First-principles data

monoclinic SO3 in P2_1/c / HSE06+D3(BJ) / lowest optical phonon at the zone centre (negative if imaginary) 41.50 cm⁻¹
Ca3Cd3CoO8 in R-3m / r2SCAN+U / electron density of states mass 1.6 m_e / effective density of conduction states at 300 K 5.2e+19 per cm³ / distance to the next conduction band of its spin 0.22 eV / hole mass 1.4 m_e / hole density of states mass 2.8 m_e / effective density of valence states at 300 K 1.2e+20 per cm³